Computed values

At the r2SCAN meta-GGA level, Ba3As2O6 (space group P-1) shows an elastic constant (C24) of -3.5 GPa, an elastic constant (C25) of -1.2 GPa, an elastic constant (C26) of 1.5 GPa, an elastic constant (C34) of -5.2 GPa, an elastic constant (C35) of -0.5 GPa and an elastic constant (C36) of -1.1 GPa.
At the r²SCAN+rVV10 level, C8H10N4O2 (space group P-1) shows a mean electron effective mass of 4.70 m_e.